Formula & Space group & Functional & Remark & Magnetic moment per formula unit [μB] \\
\hline
Fe3Ni3SbAs2 & #189 & DFT (PBEsol) & not the ground state & 6.56 \\